Simulation summary

With r²SCAN, we obtain for CrB-type NiB (at 300 kelvin) a median MFP of heat-carrying phonons of 38 nm, a median group velocity v$_g$ of the heat carriers of 3.5 km/s and a median lifetime of heat-carrying phonons of 10 ps.
With r²SCAN, we obtain for PtPdTeO$_6$ [P-31c] (at 300 kelvin) a median MFP of heat-carrying phonons of 84 nm, a median group velocity v$_g$ of the heat carriers of 2.7 km/s and a median lifetime of heat-carrying phonons of 28 ps.